Calculated properties

Formula; Symmetry; Theory; Result
rhombohedral Tl2MgGeCl6; R-3; r2SCAN+rVV10; "energy above the convex hull 46 meV per atom; crystal binding energy relative to isolated atoms 3.27 eV/atom; calculated density 4.63 g cm⁻³; formation enthalpy with spin-orbit coupling -1.390 eV/atom"
Mg2ZnMoN4; I-42m; DFT (r2SCAN); "energy above the convex hull 34 meV per atom; crystal binding energy relative to isolated atoms 4.46 eV/atom; calculated density 4.40 g cm⁻³"